Calculated properties

compound	space group	theory	remark	result
tetragonal MnSnAl	P42/mmc	r²SCAN	doubtful	volume of the conventional unit cell 113.5 Å³; number of formula units Z 2; volume per atom 18.92 Å³
Nb5Ru6Pt	Immm	PBEsol	-	volume of the unit cell 367.0 Å³; number of atoms in the cell 24; volume per atom 15.29 Å³
monoclinic Sc2TaC3	C2/m	r²SCAN	-	volume of the conventional unit cell 288.0 Å³; number of formula units Z 4
tetragonal RuCu3	I4/mmm	HSE06	-	unit cell volume 98.65 Å³; number of formula units Z 2
Sr2CaPd2	P4/mbm	r²SCAN	-	unit cell volume (10 atoms) 285.2 Å³
trigonal Sr3Ti2PbO9	P-3m1	MACE-MPA-0 (machine-learned potential)	-	unit cell volume (15 atoms) 199.7 Å³
monoclinic TaPt3	P21/m	rVV10	-	unit cell volume (16 atoms) 262.6 Å³
Y2MoRu3	R-3m	r²SCAN+rVV10	-	cell volume (hexagonal axes, 18 atoms) 324.2 Å³
hexagonal Ba2Hf2P3I3	P-6m2	PET-MAD-S 1.6 (machine-learned potential)	-	cell volume V (10 atoms) 326.0 Å³; volume per atom 32.60 Å³
trigonal Hg3Se2Te	P3m1	PBEsol+D3	-	volume of the conventional unit cell 361.3 Å³; number of formula units Z 2; volume per atom 30.11 Å³
hexagonal CsKV2Cl6	P-6m2	r²SCAN+rVV10	-	volume of the conventional unit cell 253.1 Å³; number of atoms in the cell 10
tetragonal ScRu2Si2	I4/mmm	r²SCAN	-	unit cell volume 156.7 Å³; number of atoms in the cell 10
orthorhombic Mg2PtO4	Imma	r²SCAN+rVV10	-	volume of the unit cell 307.2 Å³; number of atoms in the cell 28; volume per atom 10.97 Å³
orthorhombic Mg2SiO4	Imma	HSE06	-	unit-cell volume 815.6 Å³; number of atoms in the cell 84
cubic CaTiO3	Pm-3m	optB88-vdW	-	unit-cell volume (Z = 1) 58.12 Å³
orthorhombic ZnHfN2	Pna21	r²SCAN	-	unit cell volume 214.4 Å³; number of formula units Z 4
monoclinic MgZn2Al3	P2/m	vdW-DF2	-	cell volume 108.7 Å³; number of formula units Z 1; volume per atom 18.12 Å³
tetragonal Co	I4/mmm	LDA	-	unit cell volume 20.38 Å³; number of atoms in the cell 2
orthorhombic perovskite CaMnO3	-	r²SCAN+U	-	cell volume 206.0 Å³; number of formula units Z 4
tetragonal Al4SnSb2Te	I-42m	PBEsol	-	cell volume V (16 atoms) 473.1 Å³
hexagonal La3I	P-6m2	r²SCAN+rVV10	-	cell volume V 148.3 Å³; number of atoms in the cell 4
cubic Y3ScS4	Pm-3m	PBEsol	-	unit cell volume (Z = 1) 156.7 Å³; volume per atom 19.59 Å³
hexagonal Co4GeTi	P-6m2	PBE	-	conventional cell volume 70.76 Å³; number of formula units Z 1
CsCuSe	Cmcm	AM05	doubtful: it relaxed to a cell whose proportions differ from the given one's by over 8%	unit cell volume 469.3 Å³; number of formula units Z 4; volume per atom 39.11 Å³
tetragonal ordered Ga0.75Al0.25Sb	P-4m2	PBEsol	-	unit cell volume (8 atoms) 230.1 Å³
tetragonal Pd7ZnSb2As2	I4/mmm	r²SCAN	-	volume of the conventional unit cell 451.2 Å³; number of formula units Z 2; volume per atom 18.80 Å³
tetragonal Ag4SSe	P4mm	r²SCAN	-	volume of the unit cell 141.2 Å³; number of formula units Z 1; volume per atom 23.54 Å³
monoclinic BaCuBS3	C2/m	r²SCAN	-	unit cell volume 550.1 Å³; number of atoms in the cell 24
cubic Lu4C3	I-43d	PBEsol	-	volume of the conventional unit cell 425.4 Å³; number of formula units Z 4
LaAg2Ga2	I4/mmm	SevenNet-l3i5 (machine-learned potential)	doubtful: it relaxed to a cell whose proportions differ from the given one's by over 8%	unit cell volume 216.5 Å³; number of formula units Z 2
triclinic WHfNbO6	P1	HSE06	doubtful	cell volume 199.8 Å³; number of atoms in the cell 9
tetragonal ScAg2In4	P4/mmm	PET-MAD-S 1.6 (machine-learned potential)	-	unit cell volume 155.2 Å³; number of atoms in the cell 7